First-principles data

[r²SCAN with HSE06 band edges] half-Heusler yttrium palladium bismuthide, H at an interstitial site: acceptor level (-1/0) above E_v = 0.01 eV, acceptor level (-1/0) below E_c = 0.30 eV